First-principles data

P₄S₃I₂ (P2₁/m)
functional: r2SCAN+D4
density: 2.87 g/cm³
energy above competing phases: 29 meV/atom

Mg3Pb (Pm-3m)
functional: r²SCAN
density: 5.01 g/cm³
cohesive energy: 2.08 eV/atom
states at Fermi level: 0.37 per eV per atom

D03 Ni₃Sb
functional: r2SCAN+rVV10
density: 9.91 g/cm³
energy above competing phases: 58 meV/atom
cohesive energy: 4.46 eV/atom
states at Fermi level: 0.60 per eV per atom

Gd₂Sc₂OsCl₄ (gadolinium scandium osmium chloride) (C2/c)
functional: r²SCAN
density: 5.53 g/cm³
energy above competing phases: 23 meV/atom
cohesive energy: 4.96 eV/atom